{"compound": "Na3LiCe2S6", "space_group": "C2/m", "method": "r2SCAN", "E above hull [meV/atom]": 8, "cohesive energy E_c [eV/atom]": 4.33, "density ρ [g/cc]": 3.33}
{"compound": "YCmO4", "space_group": "R-3m, no. 166", "method": "r2SCAN", "electric field gradient (EFG) V_zz at yttrium nuclei [×10²¹ V/m²]": -1.09, "yttrium electric field gradient (EFG) asymmetry parameter": 0.00}
{"compound": "Ag3Au8In2", "space_group": "Cmmm, no. 65", "method": "r2SCAN", "⟨V_Bader⟩(Ag) [Å³]": 17.4, "⟨V_Bader⟩(Au) [Å³]": 21.5, "⟨V_Bader⟩(In) [Å³]": 18.3}
{"compound": "Sr2Au6AlSi", "space_group": "R-3m", "method": "r2SCAN", "remark": "metallic, and in good metals electrons carry most of the heat", "B/G ratio": 3.78, "longitudinal sound velocity [km/s]": 3.31, "v_t [km/s]": 1.46, "v_m [km/s]": 1.65, "Debye temperature T_D [K]": 174, "minimum lattice thermal conductivity [W/m·K]": 0.43}
{"compound": "ScZr2Te4", "space_group": "C2/m, no. 12", "method": "r2SCAN+rVV10", "Drude plasma energy ħΩ_p [eV]": 2.34, "square root of the mean-square Fermi velocity [×10⁵ m/s]": 3.51, "product of resistivity and mean free path [×10⁻¹⁶ Ω m²]": 33.7, "lowest plasma frequency ω_p [eV]": 1.47, "highest plasma frequency ω_p in any direction [eV]": 2.83, "product of resistivity and electron mean free path along the most favourable axis [×10⁻¹⁶ Ω m²]": 22.6}
{"compound": "BaBi3Fe3TiO12", "space_group": "R3, no. 146", "method": "r2SCAN+U and HSE06", "elastic stiffness constant C15 [GPa]": -1.8}
{"compound": "C8H18ClLiN2O4", "space_group": "Fdd2", "method": "r2SCAN+rVV10", "lithium phonon band centre [cm-1]": 444, "carbon phonon band centre [cm-1]": 826, "oxygen phonon band centre [cm-1]": 478, "nitrogen phonon band centre [cm-1]": 841, "hydrogen phonon band centre [cm-1]": 1692, "chlorine phonon band centre [cm-1]": 95}
{"compound": "Sc2Fe", "space_group": "I4/mmm", "method": "r2SCAN", "electron occupation of the 3d subshell per scandium atom": 1.9, "occupied Sc 3d band center relative to the Fermi level [eV]": -1.53, "electron occupation of the 3d subshell per iron atom": 7.0, "occupied Fe 3d band center relative to the Fermi level [eV]": -1.43}
{"compound": "monoclinic Ag2ZnSiO4(010) on tetragonal BaWO4(101)", "method": "r2SCAN+rVV10 with HSE06 band edges", "valence-band offset (film minus the substrate) [eV]": 1.69, "conduction-band offset (film minus the substrate) [eV]": -2.34}
{"compound": "GaTeCl", "space_group": "Pnnm", "system": "Si on Ga's site, in the growth that favours it most", "method": "r2SCAN+rVV10 with HSE06 band edges", "energy of defect formation with the Fermi level at the gap centre [eV]": 1.19}
{"compound": "Heusler MnCo2Ge", "system": "under biaxial strain of -0.8% in the (001) plane", "method": "BLYP", "N(E) within ~0.2 eV of E_F [states/eV per atom]": 0.357, "Fermi velocity averaged over the Fermi surface [10⁵ m/s]": 4.830, "spin polarization ratio near the Fermi energy [%]": 82.24, "maximum site-projected spin moment [Bohr magnetons]": 3.030, "total energy per atom referenced to zero strain [meV/atom]": 0.900, "average of the two in-plane principal stresses (tension taken as positive) [GPa]": -1.551, "observed": "unstrained MnCo2Ge (L21, Fm-3m): ordered moment 3.6 μB (for Mn)"}
{"compound": "CO2", "space_group": "P42/mnm, no. 136", "method": "DD-RSH-CAM", "offset of the lowest direct gap above the band gap calculated with DD-RSH-CAM [eV]": 0.57}
{"compound": "CaYAgTe3", "space_group": "Pnma", "method": "r2SCAN+rVV10", "electric field gradient (EFG) V_zz at silver nuclei [×10²¹ V/m²]": 1.23, "silver electric field gradient (EFG) asymmetry parameter": 0.80, "electric field gradient (EFG) V_zz at calcium nuclei [×10²¹ V/m²]": -1.28, "calcium electric field gradient (EFG) asymmetry parameter": 0.94, "Ca quadrupolar coupling constant C_Q (absolute value) [MHz]": 1.26, "position of the highest-frequency peak in the calcium NQR spectrum [MHz]": 0.245}
{"compound": "Sc2Ni2Ga", "space_group": "C2/c, no. 15", "method": "r2SCAN", "electron occupation of the 4p subshell per gallium atom": 2.8, "occupied Ga 4p band center relative to the Fermi level [eV]": -2.87}
{"compound": "LaAg2Ga2", "space_group": "P4/nmm, no. 129", "method": "r2SCAN", "electric field gradient (EFG) V_zz at lanthanum nuclei [×10²¹ V/m²]": 5.07, "lanthanum electric field gradient (EFG) asymmetry parameter": 0.00, "La quadrupolar coupling constant C_Q (absolute value) [MHz]": 25.3, "position of the highest-frequency peak in the lanthanum NQR spectrum [MHz]": 5.42}
{"compound": "Nd2Te3", "space_group": "Pnma, no. 62", "method": "r2SCAN+rVV10", "elastic stiffness constant C44 [GPa]": 33.9, "elastic stiffness constant C55 [GPa]": 28.1, "elastic stiffness constant C66 [GPa]": 31.7}